the barium cadmium plutonium sulfide Ba$_{2}$CdPuS$_{5}$ [Cmc2$_{1}$] was studied in r²SCAN+rVV10, where its volume equals 26.5 Å³ per atom. Within r²SCAN, the gold arsenide AuAs$_{2}$ [C2/c] is found to have a spread of the superconducting gap over the Fermi surface in r2SCAN of 57 %, a coherence length without defects in r2SCAN of 234 nm, a London penetration depth without defects in r2SCAN of 56 nm, a product of λ and the phonons' mean square energy in r2SCAN of 129 meV² and a logarithmic mean energy of the phonons that couple of 8.7 meV. the niobium manganese gallium carbide NbMn$_{4}$Ga$_{2}$C$_{3}$ [R$\bar{3}$m] (double counting: fixed, bands: r2scan, kelvin: 600) was studied in r²SCAN+DMFT at 600 K with a fixed double counting, paramagnetic, where its paramagnet's gap by DMFT equals 0.0 eV and its largest instantaneous local moment along one axis by DMFT equals 2.37 μB. BaMg$_{2}$Zn intermetallic [Cmcm] was studied in r²SCAN, where its plasma frequency equals 3.49 eV, its rms Fermi velocity equals 4.73 ×10⁵ m/s, its resistivity times mean free path equals 21.1 ×10⁻¹⁶ Ω m², its lowest plasma frequency equals 2.80 eV, its highest plasma frequency equals 4.20 eV and its resistivity times mean free path along best axis equals 15.9 ×10⁻¹⁶ Ω m². Y2PdZn3 [Pmm2] was studied in r²SCAN, where its plasma frequency equals 4.59 eV, its rms Fermi velocity equals 5.26 ×10⁵ m/s, its resistivity times mean free path equals 13.0 ×10⁻¹⁶ Ω m², its lowest plasma frequency equals 4.21 eV, its highest plasma frequency equals 5.07 eV and its resistivity times mean free path along best axis equals 10.4 ×10⁻¹⁶ Ω m². OsTe2 [Pnnm] was studied in r²SCAN + SOC (remark: The undoped crystal's own electrons and holes change the coefficient by 10 μV/K or more up to 10¹⁹ per cm³ at 900 K, and the second set's often at heavier doping and lower temperature too. Those values hang on the gap, and on giving electrons and holes the same relaxation time. r2SCAN usually makes a gap too narrow. HSE06 gives these bands a gap of 1.07 eV), where its undoped conductivity over relaxation time (a, 600 K) equals 0.0067 ×10¹⁸ per Ω m s, its undoped conductivity over relaxation time (a, 900 K) equals 0.13 ×10¹⁸ per Ω m s, its undoped conductivity over relaxation time (b, 600 K) equals 0.0037 ×10¹⁸ per Ω m s, its undoped conductivity over relaxation time (b, 900 K) equals 0.078 ×10¹⁸ per Ω m s, its undoped conductivity over relaxation time (c, 600 K) equals 0.0055 ×10¹⁸ per Ω m s and its undoped conductivity over relaxation time (c, 900 K) equals 0.12 ×10¹⁸ per Ω m s. carbon dioxide [Fm$\bar{3}$m] was studied in RPA@r²SCAN, where its formation energy equals 2.42 eV per atom. Mg on Cu's site in Cu2MgO4 [I41/a] was studied in r²SCAN with HSE06 band edges, where its transition level above valence band (+1/-1) equals 1.15 eV and its transition level below conduction band (+1/-1) equals 0.97 eV. Within r²SCAN + SOC, the gallium chromium vanadium telluride GaCr$_{3}$VTe$_{8}$ [R3m] is found to have an orbital moments (spins along c, V) of -0.035 μB and an orbital moments (spins along a, V) of -0.028 μB. Within r²SCAN, strontium hexafluorozirconate [R$\bar{3}$m] is found to have a quadrupole coupling size (Zr) of 29.9 MHz, a highest NQR line (Zr) of 8.96 MHz, a field gradient Vzz (F) of -3.22 ×10²¹ V/m² and a field gradient's asymmetry (F) of 0.55. MgCu2-type Al$_{2}$Lu was studied in r²SCAN, where its resistivity rise at 300 K equals 0.38 % per K, its resistivity at 77 K equals 2.7 μΩ cm, its resistivity of 8nm wire along best of three axes at 300 K equals 38 μΩ cm, its current weighted mean free path at 300 K equals 7.9 nm, its Drude lifetime at 300 K equals 12 fs and its electronic thermal conductivity by Wiedemann Franz at 300 K equals 35 W/(m K). the chromium iron silicide CrFe$_{5}$Si$_{2}$ [I4/mmm] was studied in PET-OMat-S (machine-learned potential), where its elastic constant C44 equals 168.0 GPa, its Poisson's ratio (Hill average) equals 0.261, its longitudinal speed of sound in a polycrystal equals 6.493 km/s, its transverse speed of sound in a polycrystal equals 3.693 km/s and its elastic Debye temperature equals 553.7 K. Within r²SCAN, the gold rhodium oxide AuRhO$_{2}$ [P6$_{3}$/mmc] (temp. 300 K) is found to have a cubic forces at classical thermal displacements percent of harmonic of 14, a four phonon percent of heat carrying phonons scattering of 11 and a tunnelling percent of conductivity of 0.00. Within r²SCAN, Na$_\text{i}$ in calcium zirconium oxide Ca$_{2}$Zr$_{3}$O$_{8}$ [C2/m] (remark: may include the filling of a band) is found to have a binding energy of one added Na atom of -1.33 eV and a voltage for one added Na atom of -1.33 V. Within r²SCAN, Al$_\text{i}^{×}$ in Y$_{2}$NiAl$_{8}$ intermetallic [P4/mmm] (supercell size: 33 atoms) is found to have a density of states within about 0.4 eV of the Fermi level of 0.352 states/eV per atom. Within r²SCAN+rVV10, Li$_{7}$SbS$_{2}$ [Imm2] is found to have a shear modulus of 25 GPa and a Young's modulus of 60 GPa. Within PET-OMat-S (machine-learned potential), Ca$_{2}$AuBi intermetallic [Fm$\bar{3}$m] ((001) in-plane biaxial strain of -1.5%) is found to have a volume of 27.2 Å³ per atom. the sodium zinc sulfide Na$_{6}$ZnS$_{4}$ [P6$_{3}$mc] (temp. 300 K) was studied in r²SCAN, where its cubic forces at classical thermal displacements percent of harmonic equals 27, its four phonon percent of heat carrying phonons scattering equals 11 and its tunnelling percent of conductivity equals 24. Within r²SCAN, Al$_{2}$SbAs [P4/mmm] (uniaxial strain ε = +1.2% along [110]) is found to have a lowest optical phonon at the zone centre (negative if imaginary) of -99.90 cm⁻¹. a-HfO$_{2}$ with an Os$_{3}$Nb metal gate was studied in r²SCAN (remark: a learned potential made the glass), where its work function of the parted electrode equals 4.197 eV and its unrelaxed work of separation equals 2.855 J/m². Within r²SCAN+rVV10, Ba$_{3}$As$_{2}$O [Pbam] is found to have a volume of 28.6 Å³ per atom. Sc2TeS2 [Immm] (at 300 K) was studied in r²SCAN+rVV10, where its lattice thermal conductivity within one 100 nm grain (a) equals 4.7 W/(m K), its lattice thermal conductivity within one 100 nm grain (b) equals 5.2 W/(m K) and its lattice thermal conductivity within one 100 nm grain (c) equals 2.8 W/(m K). Within GGA-PBEsol, the (110) surface of NbAu$_{2}$Ag intermetallic [P4/mmm] (thickness t = 4.1 Å) is found to have a density of states within about 0.2 eV of the Fermi level of 0.809 states/eV per atom. Within GGA-PBEsol, the (110) surface of LaCu2SnSb [P4/nmm] (4.4 Å film) (remark: doubtful: the cells may differ in a second way, such as a distortion that only some of them made, so their differences needn't come from the stated change) is found to have a work function of 4.06 eV.